Calculated properties

* orthorhombic NpCoC2 [Amm2]: DFT (r2SCAN) cell volume 99.12 Å³, number of formula units Z 2
* tetragonal ordered Mg0.5Cd0.5O [P4/mmm]: DFT (PBE) cell volume (4 atoms) 47.70 Å³
* trigonal Ag2TcF6 [P-3m1]: WC cell volume 114.1 Å³, number of formula units Z 1
* Ir7B3 [P63mc]: DFT (r2SCAN) cell volume (Z = 2) 242.2 Å³
* B1 PbSe: vdW-DF2 cell volume (8 atoms) 263.5 Å³
* rhombohedral InAl6Sb7 [R3]: SevenNet-0+D3(BJ) (machine-learned potential) cell volume (hexagonal axes) 1258 Å³, number of atoms in the cell 42, volume per atom 29.96 Å³
* Rb3Bi2As5 [P41]: r²SCAN+rVV10 cell volume 1440 Å³, number of formula units Z 4
* wurtzite BeTe [P63mc]: HSEsol cell volume 87.64 Å³, number of formula units Z 2
* trigonal Sr3Ag2Zn2P4 [P-3m1]: DFT (r2SCAN) cell volume 245.1 Å³, number of formula units Z 1, volume per atom 22.28 Å³
* tetragonal GaAlP2 [P-4m2]: r²SCAN+rVV10 cell volume 81.16 Å³, number of formula units Z 1, volume per atom 20.29 Å³
* hexagonal AuAgCu2In2 [P-6m2]: PET-OMat-S (machine-learned potential) cell volume 108.0 Å³, number of formula units Z 1
* triclinic SnC8Si [P1]: PET-OMat-S (machine-learned potential) cell volume 82.91 Å³, number of formula units Z 1
* alpha-SnO: rev-vdW-DF2 cell volume (Z = 2) 71.65 Å³
* gamma-TiAl [P4/mmm]: DFT-LDA cell volume (2 atoms) 30.41 Å³, volume per atom 15.21 Å³
* Mo2GaC MAX phase [P6_3/mmc]: HSEsol cell volume 102.4 Å³, number of atoms in the cell 8
* rock-salt CdS: DFT-LDA cell volume (Z = 4) 152.4 Å³, volume per atom 19.04 Å³
* Zr2Nb4C3 [P-3m1]: PET-OMAD-S (machine-learned potential) cell volume 132.2 Å³, number of atoms in the cell 9, volume per atom 14.68 Å³
* hexagonal NaCaLuH6 [P-6]: DFT (r2SCAN) cell volume 96.80 Å³, number of atoms in the cell 9
* tetragonal SrCaTe2 [P4/mmm]: MACE-MPA-0 (machine-learned potential) cell volume 142.0 Å³, number of formula units Z 1
* B2 CoGa: DFT (PBE) cell volume 23.92 Å³, number of atoms in the cell 2
* monoclinic HfTiSe4 [Cm]: rVV10 cell volume 1162 Å³, number of formula units Z 8
* trigonal Y2Pt3PdZn2 [P3m1]: N12 cell volume (8 atoms) 146.2 Å³
* trigonal SrZr2CN2 [P-3m1]: DFT (r2SCAN) cell volume (18 atoms) 253.1 Å³
* rhombohedral Sb4Se2S [R-3m]: r²SCAN+D4 cell volume (hexagonal axes) 589.5 Å³, number of atoms in the cell 21, volume per atom 28.07 Å³